First-principles data

Calculations on the calcium hafnium nitride CaHfN2 (R-3m) with LAK yield a cell volume V (hexagonal axes, 12 atoms) of 158.6 Å³. Calculations on the Au-In compound AuIn (Fm-3m) with r²SCAN+rVV10 yield a cell volume V (8 atoms) of 180.6 Å³. With r²SCAN, we obtain for Cu3Au-type ZrPt3 a cell volume V of 65.18 Å³ and a number of formula units Z of 1. Calculations on GaAlAsBi (R3m) with GGA-PBE yield a cell volume V (hexagonal axes, 12 atoms) of 341.5 Å³ and a volume per atom of 28.46 Å³. Calculations on the chromium molybdenum boride CrMoB8 (C2/m) with GGA-PBEsol yield a cell volume V (Z = 2) of 157.0 Å³ and a volume per atom of 7.851 Å³. Calculations on Sm3Ga5HfO14 (P1) with r²SCAN yield a cell volume V of 284.7 Å³, a number of formula units Z of 1 and a volume per atom of 12.38 Å³. With r²SCAN, we obtain for the cesium sodium cobalt arsenide CsNaCo4As4 (I4mm) a cell volume V of 409.8 Å³ and a number of formula units Z of 2. Calculations on the Pt-Co compound Pt2Co (I4/mmm) with GGA-PBEsol yield a cell volume V of 81.81 Å³ and a number of formula units Z of 2.